Cd4BeTe5 in I-4 | derived from AMSET without the carriers' screening of phonons (r2SCAN's bands fitted to HSE06's, with spin-orbit coupling), and from the phonons' Boltzmann equation (r2SCAN+rVV10) | p-type zT_max at 600 K with κ_lat extrapolated from 300 K: 0.356
Cd3Te2Se in Imm2, temperature: 600, bands: hse06, carriers: holes, doping: 19 | derived from AMSET without the carriers' screening of phonons (r2SCAN's bands fitted to HSE06's, with spin-orbit coupling), and from the phonons' Boltzmann equation (r2SCAN+rVV10) | p-type zT_max at 600 K with κ_lat extrapolated from 300 K: 0.292